formula & symmetry & theory & remark & result \\
\hline
covellite copper monosulfide & P6$_{3}$/mmc & r2SCAN + spin-orbit coupling & The undoped crystal's own electrons and holes change the coefficient by 10 μV/K or more up to 10²¹ per cm³ at 300 K, up to 10²¹ at 600 K and up to 10²¹ at 900 K, and the second set's often at heavier doping and lower temperature too. Those values hang on the overlap, and on giving electrons and holes the same relaxation time. r2SCAN can close a real gap. HSE06 gives these bands no gap & intrinsic Seebeck coefficient at 300 K with DOS scattering 2 μV/K; intrinsic Seebeck coefficient at 600 K with DOS scattering 3 μV/K; intrinsic Seebeck coefficient at 900 K with DOS scattering 5 μV/K \\
CaGeSe2 & Pm & HSE06 + spin-orbit coupling & - & intrinsic Seebeck coefficient at 600 K with DOS scattering -55 μV/K; intrinsic Seebeck coefficient at 900 K with DOS scattering -165 μV/K \\
Zn$_{4}$InGaO$_{7}$ & P6$_{3}$/mmc & r2SCAN + spin-orbit coupling & - & intrinsic Seebeck coefficient at 900 K with DOS scattering -810 μV/K \\
Zr$_{2}$Be$_{17}$ & R-3m & r2SCAN + spin-orbit coupling & The undoped crystal's own electrons and holes change the coefficient by 10 μV/K or more up to 10²¹ per cm³ at 300 K, up to 10²¹ at 600 K and up to 10²¹ at 900 K, and the second set's often at heavier doping and lower temperature too. Those values hang on the overlap, and on giving electrons and holes the same relaxation time & intrinsic Seebeck coefficient at 300 K with DOS scattering 0 μV/K; intrinsic Seebeck coefficient at 600 K with DOS scattering 5 μV/K; intrinsic Seebeck coefficient at 900 K with DOS scattering 5 μV/K \\
WMo$_{3}$Te$_{2}$Se$_{6}$ & P3m1 & r2SCAN + spin-orbit coupling & The undoped crystal's own electrons and holes change the coefficient by 10 μV/K or more up to 10¹⁸ per cm³ at 600 K and up to 10²⁰ at 900 K, and the second set's often at heavier doping and lower temperature too. Those values, of which some even have their sign reversed, hang on the gap, and on giving electrons and holes the same relaxation time. r2SCAN usually makes a gap too narrow. HSE06 gives these bands a gap of 0.83 eV & intrinsic Seebeck coefficient at 300 K with DOS scattering -399 μV/K; intrinsic Seebeck coefficient at 600 K with DOS scattering -222 μV/K; intrinsic Seebeck coefficient at 900 K with DOS scattering -144 μV/K \\
GeB$_{3}$ & Imma & r2SCAN + spin-orbit coupling & - & intrinsic Seebeck coefficient at 900 K with DOS scattering -884 μV/K \\
Sc$_{2}$O$_{2}$Te & I4/mmm & HSE06 + spin-orbit coupling & - & intrinsic Seebeck coefficient at 300 K with DOS scattering 489 μV/K; intrinsic Seebeck coefficient at 600 K with DOS scattering 265 μV/K; intrinsic Seebeck coefficient at 900 K with DOS scattering 189 μV/K \\
Cd$_{3}$ZnTe$_{4}$ & P-43m & r2SCAN + spin-orbit coupling & - & intrinsic Seebeck coefficient at 600 K with DOS scattering -888 μV/K; intrinsic Seebeck coefficient at 900 K with DOS scattering -589 μV/K \\
CaCd$_{2}$As$_{2}$ & P-3m1 & r2SCAN + spin-orbit coupling & The undoped crystal's own electrons and holes change the coefficient by 10 μV/K or more up to 10¹⁸ per cm³ at 900 K, and the second set's often at heavier doping and lower temperature too. Those values hang on the gap, and on giving electrons and holes the same relaxation time. r2SCAN usually makes a gap too narrow. HSE06 gives these bands a gap of 0.87 eV & intrinsic Seebeck coefficient at 600 K with DOS scattering -565 μV/K; intrinsic Seebeck coefficient at 900 K with DOS scattering -380 μV/K \\
Sr3InP3 & Pnma & r2SCAN + spin-orbit coupling & The undoped crystal's own electrons and holes change the coefficient by 10 μV/K or more up to 10¹⁸ per cm³ at 900 K, and the second set's often at heavier doping and lower temperature too. Those values hang on the gap, and on giving electrons and holes the same relaxation time. r2SCAN usually makes a gap too narrow. HSE06 gives these bands a gap of 1.42 eV & intrinsic Seebeck coefficient at 600 K with DOS scattering -664 μV/K; intrinsic Seebeck coefficient at 900 K with DOS scattering -557 μV/K \\
ZrP2Se6 & R3 & r2SCAN + spin-orbit coupling & - & intrinsic Seebeck coefficient at 900 K with DOS scattering 45 μV/K \\
TaN & P-62m & HSE06 + spin-orbit coupling & - & intrinsic Seebeck coefficient at 300 K with DOS scattering 5 μV/K; intrinsic Seebeck coefficient at 600 K with DOS scattering 10 μV/K; intrinsic Seebeck coefficient at 900 K with DOS scattering 14 μV/K \\
stibnite antimony sulfide & Pnma & r2SCAN + spin-orbit coupling & - & intrinsic Seebeck coefficient at 900 K with DOS scattering -623 μV/K \\
Cd$_{2}$Sn$_{2}$AsP$_{3}$ & C2 & r2SCAN + spin-orbit coupling & The undoped crystal's own electrons and holes change the coefficient by 10 μV/K or more up to 10¹⁸ per cm³ at 900 K, and the second set's often at heavier doping and lower temperature too. Those values hang on the gap, and on giving electrons and holes the same relaxation time. r2SCAN usually makes a gap too narrow. HSE06 gives these bands a gap of 0.99 eV & intrinsic Seebeck coefficient at 600 K with DOS scattering -498 μV/K; intrinsic Seebeck coefficient at 900 K with DOS scattering -317 μV/K \\
AuTe2I & Pmma, No. 51 & r2SCAN + spin-orbit coupling & The undoped crystal's own electrons and holes change the coefficient by 10 μV/K or more up to 10²⁰ per cm³ at 300 K, up to 10²⁰ at 600 K and up to 10²⁰ at 900 K, and the second set's often at heavier doping and lower temperature too. Those values hang on the overlap, and on giving electrons and holes the same relaxation time. r2SCAN can close a real gap. HSE06 gives these bands no gap & intrinsic Seebeck coefficient at 300 K with DOS scattering 39 μV/K; intrinsic Seebeck coefficient at 600 K with DOS scattering 49 μV/K; intrinsic Seebeck coefficient at 900 K with DOS scattering 46 μV/K \\
Ba$_{6}$TeSe$_{2}$S$_{3}$ & C2/m & r2SCAN + spin-orbit coupling & - & intrinsic Seebeck coefficient at 900 K with DOS scattering -604 μV/K \\
Sr$_{2}$AgCuO$_{4}$ & P4/mmm & r2SCAN + spin-orbit coupling & The undoped crystal's own electrons and holes change the coefficient by 10 μV/K or more up to 10²¹ per cm³ at 300 K, up to 10²¹ at 600 K and up to 10²¹ at 900 K, and the second set's often at heavier doping and lower temperature too. Those values hang on the overlap, and on giving electrons and holes the same relaxation time. r2SCAN can close a real gap. HSE06 gives these bands no gap & intrinsic Seebeck coefficient at 300 K with DOS scattering 6 μV/K; intrinsic Seebeck coefficient at 600 K with DOS scattering 9 μV/K; intrinsic Seebeck coefficient at 900 K with DOS scattering 5 μV/K \\
Ag$_{2}$BeSnSe$_{4}$ & I-4 & HSE06 + spin-orbit coupling & - & intrinsic Seebeck coefficient at 900 K with DOS scattering -766 μV/K \\
Cu2CrS4 & I-42m & r2SCAN + spin-orbit coupling & The undoped crystal's own electrons and holes change the coefficient by 10 μV/K or more up to 10¹⁹ per cm³ at 600 K and up to 10²⁰ at 900 K, and the second set's often at heavier doping and lower temperature too. Those values hang on the gap, and on giving electrons and holes the same relaxation time. r2SCAN usually makes a gap too narrow. HSE06 gives these bands a gap of 1.15 eV & intrinsic Seebeck coefficient at 300 K with DOS scattering 256 μV/K; intrinsic Seebeck coefficient at 600 K with DOS scattering 301 μV/K; intrinsic Seebeck coefficient at 900 K with DOS scattering 250 μV/K \\
TlMo3Te3 & P63/m & HSE06 + spin-orbit coupling & - & intrinsic Seebeck coefficient at 300 K with DOS scattering 23 μV/K; intrinsic Seebeck coefficient at 600 K with DOS scattering 9 μV/K; intrinsic Seebeck coefficient at 900 K with DOS scattering 8 μV/K \\
Sr$_{2}$Bi$_{3}$ & Pnna & HSE06 + spin-orbit coupling & - & intrinsic Seebeck coefficient at 300 K with DOS scattering -5 μV/K; intrinsic Seebeck coefficient at 600 K with DOS scattering -6 μV/K; intrinsic Seebeck coefficient at 900 K with DOS scattering -11 μV/K \\
marcasite-type ruthenium ditelluride & Pnnm & r2SCAN + spin-orbit coupling & The undoped crystal's own electrons and holes change the coefficient by 10 μV/K or more up to 10¹⁸ per cm³ at 600 K and up to 10¹⁹ at 900 K, and the second set's often at heavier doping and lower temperature too. Those values hang on the gap, and on giving electrons and holes the same relaxation time. r2SCAN usually makes a gap too narrow. HSE06 gives these bands a gap of 0.97 eV & intrinsic Seebeck coefficient at 300 K with DOS scattering 502 μV/K; intrinsic Seebeck coefficient at 600 K with DOS scattering 307 μV/K; intrinsic Seebeck coefficient at 900 K with DOS scattering 208 μV/K \\
Mg2Si2As3P & C2 & HSE06 + spin-orbit coupling & - & intrinsic Seebeck coefficient at 900 K with DOS scattering -798 μV/K \\
In7AlSb8 & F-43m & HSE06 + spin-orbit coupling & - & intrinsic Seebeck coefficient at 300 K with DOS scattering -600 μV/K; intrinsic Seebeck coefficient at 600 K with DOS scattering -282 μV/K; intrinsic Seebeck coefficient at 900 K with DOS scattering -184 μV/K \\